Computed values

CsHgAuS2 (cesium mercury gold sulfide) (Cmme)
functional: r2SCAN+rVV10 shifted to the HSE06 gap
n_a(589 nm): 2.61
refractive index for 589 nm light polarised parallel to the b-axis: 2.50
refractive index for 589 nm light polarised parallel to the c-axis: 2.64

TlCuO2 (R-3m)
functional: r2SCAN meta-GGA
V/N: 15.3 Å³/atom

Hf8Rh2O (C2/m)
functional: r2SCAN meta-GGA
5d-projected electron count per Hf site in the occupied bands: 2.9
DOS-weighted average of E − E_F over occupied Hf 5d states: -1.90 eV
4d-projected electron count per Rh site in the occupied bands: 8.3
DOS-weighted average of E − E_F over occupied Rh 4d states: -3.34 eV
2p-projected electron count per O site in the occupied bands: 4.8
DOS-weighted average of E − E_F over occupied O 2p states: -7.25 eV

Lu2N (R-3m)
functional: HSEsol
lowest zone-centre optic mode frequency (negative when imaginary): 106.7 cm^-1

Rb2CdNp3S8 (rubidium cadmium neptunium sulfide) (Cm)
functional: r2SCAN+rVV10
E_f: -1.58 eV per atom

CeB2O4Cl (P-1)
functional: r2SCAN+U
one-dimensional rms displacement of Ce atoms at 0 K: 0.034 Å
one-dimensional rms displacement of B atoms at 0 K: 0.054 Å
one-dimensional rms displacement of O atoms at 0 K: 0.059 Å
one-dimensional rms displacement of Cl atoms at 0 K: 0.060 Å

La2BeGa2O7 (P-421m)
functional: r2SCAN meta-GGA
5d-projected electron count per La site in the occupied bands: 1.1
occupied La 5d band center relative to the valence band maximum: -2.23 eV
4f-projected electron count per La site in the occupied bands: 0.2
occupied La 4f band center relative to the valence band maximum: -1.45 eV
4s-projected electron count per Ga site in the occupied bands: 0.5
occupied Ga 4s band center relative to the valence band maximum: -5.05 eV

CaEu2Cu2O6 (calcium europium copper oxide) (C2/c)
functional: r2SCAN+U
optical absorption per unit volume of a small spherical particle in water between 400 and 700 nm: 2.6 μm²/μm³
optical absorption per unit volume of a small spherical particle in water between 700 and 1350 nm: 5.0 μm²/μm³

Sc2ZrIn (P4/mmm)
functional: HSE06 hybrid DFT
DOS near E_F (about ±0.4 eV): 0.684 states/eV per atom

C16H9MnO6 (P-1)
functional: r2SCAN+rVV10
effective hole mass along a direction 5 degrees from the crystallographic b axis: 20 m0

ZnGeO3 ilmenite, Be_Zn center, 1/8 substitution
functional: HISS
calculated max. energy gap near E_F: 5.705 eV
calculated energy of the lowest unoccupied state relative to the highest occupied state: 5.705 eV

CdAg2ZrS4 (cadmium silver zirconium sulfide) (I-4)
functional: OFR2
electron effective mass: 0.67 m0